Calculated properties

Within r2SCAN, Ir2B3 (space group C2/m) is found to have a 5d orbital population per Ir atom (occupied states) of 7.7, a barycentre of the filled part of the Ir 5d band referenced to the Fermi energy of -4.70 eV, a 2p orbital population per B atom (occupied states) of 2.4 and a barycentre of the filled part of the B 2p band referenced to the Fermi energy of -6.53 eV.
Within r²SCAN shifted to the HSE06 gap, CaCu2O3 (space group Pmmn) is found to have a RI at 589 nm (along a) of 3.34, a n (E ∥ b, λ = 589 nm) of 2.19 and an index of refraction for c-polarized light (589 nm) of 1.90.
C4H8Cl2N8Zn (space group P-1) was studied in r²SCAN+rVV10, where its hole mass along an axis tilted 28° from [110] equals 11 m_0 and its hole mass along an axis tilted 2° from [1−10] equals 17 m_0.
Y4Si5Ge3 (space group C2) was studied in r2SCAN, where its average DOS within approximately ±0.4 eV of the Fermi level equals 0.348 states/eV per atom.
andalusite (Al2SiO5) (at a pressure of 16 GPa) was studied in r²SCAN0, where its strong-absorption edge at α = 10 × 10⁴ cm⁻¹ equals 10.16 eV, its reflectance (589 nm) equals 4.687 %, its refractive index at a wavelength of 589 nm equals 1.553, its optical constant k at λ = 589 nm equals 0.000, its refractive index at a wavelength of 193 nm equals 1.629 and its optical constant k at λ = 193 nm equals 0.000. In experiments on Al2SiO5 (andalusite, Pnnm) at ambient pressure, the refractive index is 1.638 (single crystal, at 589 nm, mean of principal indices).
Within r²SCAN+rVV10, Ba3NbP3O (space group Pnma) (evaluated at temperature T = 600 K) is found to have a lattice thermal conductivity along the a axis within a single 100 nm grain of 1.1 W/(m·K), an intragranular κ_lat along the b axis (grain size 100 nm) of 1.1 W/(m·K) and a c-axis lattice thermal conductivity of a single 100 nm grain of 0.61 W/(m·K).
InSnTe2 (space group R-3m) was studied in r²SCAN+rVV10, where its elastic shear modulus equals 16.9 GPa, its Young's modulus E equals 45.3 GPa, its lateral contraction ratio ν equals 0.34, its ρ equals 6.62 g cm⁻³, its bulk modulus of elasticity equals 47.5 GPa and its universal anisotropy equals 1.4.
YNbO4 (space group P-4m2) was studied in WC (remark: doubtful: it includes the strain energy of another functional's geometry), where its ΔEf equals -3.13 eV atom⁻¹.
Within r2SCAN, a-HfO2 covered by crystalline Ni3Ta, interfacial oxygen 4.5 nm⁻² (remark: a learned potential made the glass) is found to have a vacuum work function of the separated metal slab of 5.218 eV and a rigid work of separation of 3.686 J m⁻².
SrMgF4 (space group I41/a) was studied in HISS, where its lowest Γ-point phonon frequency excluding acoustic modes (imaginary reported as negative) equals 79.29 cm^-1.
Within r²SCAN+U, RaMnOsO6 (space group C2) is found to have a convex hull distance ΔE_hull of 0.0 meV/atom, a ρ of 7.00 g cm⁻³ and a heat of formation with spin-orbit effects included of -1.936 eV atom⁻¹.
Valence-band holes in TbH2Br (space group R-3m) was studied in r²SCAN with spin–orbit coupling, where its Seebeck coefficient α for a doping density of 1e+18/cm³ at 900 K equals 520 μV/K, its Seebeck coefficient α for a doping density of 1e+19/cm³ at 900 K equals 322 μV/K and its Seebeck coefficient α for a doping density of 1e+20/cm³ at 900 K equals 129 μV/K.
Within r2SCAN, a self-trapped hole in β-Ca2SiO4 (space group P21/c) is found to have a polaron stabilization energy of 1.17 eV, a level position above the VBM of 2.79 eV and a lattice distortion energy of 1.62 eV.
Within r2SCAN, Na2Te2O5 (space group C2/c) is found to have a convex hull distance ΔE_hull of 0.0 meV/atom, an atomization energy per atom of 3.77 eV atom⁻¹, a ρ of 4.63 g cm⁻³ and a heat of formation with spin-orbit effects included of -1.437 eV atom⁻¹. As measured, Na2Te2O5 (amorphous) has a density of 4.2 g/cm³.
Electrons in Sr4OF6 (space group P42/nmc) was studied in HSE06 with spin–orbit coupling, where its Seebeck coefficient α for a doping density of 1e+18/cm³ at 600 K equals -506 μV/K, its Seebeck coefficient α for a doping density of 1e+19/cm³ at 600 K equals -310 μV/K and its Seebeck coefficient α for a doping density of 1e+20/cm³ at 600 K equals -134 μV/K.
Al_Mg in Cu2MgSiTeSe3 (space group Cm) was studied in DD-RSH-CAM, where its (+/0) thermodynamic transition level above the valence band edge equals 1.87 eV and its (+/0) thermodynamic transition level below the conduction band edge equals 0.40 eV.
SrCdI4 (space group Cmcm) was studied in r²SCAN+rVV10, where its bulk modulus K equals 14 GPa.
the (101) Mn3B2 surface (space group P4/mbm) (slab thickness = 5.1 Å) was studied in HSE06 (remark: doubtful), where its workfunction equals 4.00 eV.
CdZn4Te5 (space group P3m1) was studied in r²SCAN+rVV10 and r²SCAN, where its stiffness coefficient c11 equals 78.8 GPa, its stiffness coefficient c12 equals 37.0 GPa, its stiffness coefficient c13 equals 28.6 GPa, its stiffness coefficient c33 equals 100 GPa, its stiffness coefficient c44 equals 17.1 GPa and its stiffness coefficient c14 equals 0.0 GPa.
Within r2SCAN, LaAgAu2 (space group Fm-3m) is found to have a stiffness coefficient c11 of 95.7 GPa, a stiffness coefficient c12 of 76.4 GPa and a stiffness coefficient c44 of 0.1 GPa.
Within r2SCAN, Y2AuGa3 (space group P3m1) is found to have a DOS at the Fermi level (SOC included) of 0.20 per eV per atom.
C7H7CoNO6 (space group C2/c) was studied in r²SCAN+rVV10, where its phonon cut-off frequency ν_max equals 3473 cm^-1, its highest LO phonon frequency at Γ equals 3473 cm^-1, its centroid of the phonon DOS equals 1001 cm^-1, its Debye temperature from the mean phonon frequency equals 1921 K, its largest phonon band gap equals 1501 cm^-1 and its E_ZPE equals 186.2 meV/atom.
AmTiO3Cl (space group C2/m) was studied in r2SCAN, where its principal component of the electric field gradient at the titanium site equals 4.21 ×10²¹ V/m², its electric field gradient asymmetry η at the titanium nucleus equals 0.31, its Ti quadrupolar coupling magnitude equals 25.2 MHz, its highest Ti NQR frequency equals 5.34 MHz, its principal component of the electric field gradient at the chlorine site equals 2.72 ×10²¹ V/m² and its electric field gradient asymmetry η at the chlorine nucleus equals 0.46.
MnCoGa (space group I4mm) (nonmagnetic calculation) was studied in r2SCAN, where its ΔEf equals 0.20 eV atom⁻¹.
Within r2SCAN, BaMgPdGa2 (space group Imm2) is found to have a Ba 5d partial density of states at the Fermi level per eV per Ba atom of 0.46, a Pd 4d partial density of states at the Fermi level per eV per Pd atom of 0.20, a Ga 4s partial density of states at the Fermi level per eV per Ga atom of 0.049 and a Ga 4p partial density of states at the Fermi level per eV per Ga atom of 0.53.
Y3P2Se (space group P-3m1) was studied in r2SCAN, where its stiffness coefficient c11 equals 165 GPa, its stiffness coefficient c12 equals 43.0 GPa, its stiffness coefficient c13 equals 54.7 GPa, its stiffness coefficient c33 equals 146 GPa, its stiffness coefficient c44 equals 71.9 GPa and its stiffness coefficient c14 equals 18.8 GPa.
Ti4GeSb2 (space group I4/mcm) was studied in r2SCAN, where its bulk modulus K equals 91 GPa.
Within DD-r²SCANH with spin-orbit coupling, rutile ZnF2 is found to have a smallest vertical gap relative to the band gap Eg, both from DD-r2SCANH of 0.07 eV.
PbCrAsO6 (space group P312) was studied in HSE06, where its theoretical VBM–CBM gap equals 0.98 eV.
Within r²SCAN+rVV10, K6O2S (space group C2/m) is found to have a convex hull distance ΔE_hull of 77 meV/atom, an atomization energy per atom of 2.75 eV atom⁻¹ and a ρ of 1.80 g cm⁻³.
KZnP (space group P63/mmc) (evaluated at temperature T = 300 K) was studied in r2SCAN, where its lattice thermal conductivity along the a axis within a single 100 nm grain equals 6.0 W/(m·K), its intragranular κ_lat along the b axis (grain size 100 nm) equals 6.0 W/(m·K) and its c-axis lattice thermal conductivity of a single 100 nm grain equals 2.1 W/(m·K).
Within r²SCAN+rVV10, LaTh3As4 (space group Cmmm) is found to have a real dielectric function ε1(633 nm) of 6.2 and an ε2 at 633 nm of 3.9.